## lutetium titanate (C2/m, #12), mobile holes (h⁺)
r²SCAN + SOC results
thermopower S with 1e+18 carriers/cm³ at 900 K: 824 μV/K
thermopower S with 1e+19 carriers/cm³ at 900 K: 626 μV/K
thermopower S with 1e+20 carriers/cm³ at 900 K: 428 μV/K
thermopower S with 1e+21 carriers/cm³ at 900 K: 236 μV/K

## K$_3$AuGe$_4$ (Pmmn, #59), mobile holes (h⁺)
HSE06 + SOC results
thermopower S with 1e+18 carriers/cm³ at 900 K: 666 μV/K
thermopower S with 1e+19 carriers/cm³ at 900 K: 505 μV/K
thermopower S with 1e+20 carriers/cm³ at 900 K: 310 μV/K
thermopower S with 1e+21 carriers/cm³ at 900 K: 139 μV/K

## Sr$_2$CaMgSe$_4$ (P2/m, #10), mobile holes (h⁺)
HSE06 + SOC results
thermopower S with 1e+18 carriers/cm³ at 900 K: 640 μV/K
thermopower S with 1e+19 carriers/cm³ at 900 K: 443 μV/K
thermopower S with 1e+20 carriers/cm³ at 900 K: 252 μV/K
thermopower S with 1e+21 carriers/cm³ at 900 K: 100 μV/K

## LiMg2Ga (Fm-3m), holes
r²SCAN + SOC results
remark: The undoped crystal's own electrons and holes change the coefficient by 10 μV/K or more up to 10²¹ per cm³ at 300 K, up to 10²¹ at 600 K and up to 10²¹ at 900 K, and the second set's often at heavier doping and lower temperature too. Those values, of which some even have their sign reversed, hang on the overlap, and on giving electrons and holes the same relaxation time. r2SCAN can close a real gap. HSE06 gives these bands no gap
thermopower S with 1e+18 carriers/cm³ at 900 K: -3 μV/K
thermopower S with 1e+19 carriers/cm³ at 900 K: -2 μV/K
thermopower S with 1e+20 carriers/cm³ at 900 K: -1 μV/K
thermopower S with 1e+21 carriers/cm³ at 900 K: 8 μV/K

## ordered In$_{2.5}$Ga$_{0.5}$F$_4$ (I$\bar{4}$, #82), electrons in the conduction band
r²SCAN + SOC results
thermopower S with 1e+18 carriers/cm³ at 900 K: -688 μV/K
thermopower S with 1e+19 carriers/cm³ at 900 K: -490 μV/K
thermopower S with 1e+20 carriers/cm³ at 900 K: -293 μV/K
thermopower S with 1e+21 carriers/cm³ at 900 K: -108 μV/K

## SrAl$_2$(PO$_4$)$_2$F$_2$ (P2$_1$2$_1$2$_1$, #19), electrons in the conduction band
r²SCAN + SOC results
thermopower S with 1e+18 carriers/cm³ at 900 K: -582 μV/K
thermopower S with 1e+19 carriers/cm³ at 900 K: -385 μV/K
thermopower S with 1e+20 carriers/cm³ at 900 K: -194 μV/K
thermopower S with 1e+21 carriers/cm³ at 900 K: -60 μV/K

## CdIn2Se4 (I-42m), electrons
r²SCAN + SOC results
thermopower S with 1e+18 carriers/cm³ at 900 K: -393 μV/K
thermopower S with 1e+19 carriers/cm³ at 900 K: -206 μV/K
thermopower S with 1e+20 carriers/cm³ at 900 K: -79 μV/K

## Cs4KLiGa2F12 (R-3m), holes
r²SCAN + SOC results
remark: The holes are so heavy that they may hop rather than move in bands, which the calculation assumes
thermopower S with 1e+18 carriers/cm³ at 900 K: 905 μV/K
thermopower S with 1e+19 carriers/cm³ at 900 K: 707 μV/K
thermopower S with 1e+20 carriers/cm³ at 900 K: 508 μV/K
thermopower S with 1e+21 carriers/cm³ at 900 K: 310 μV/K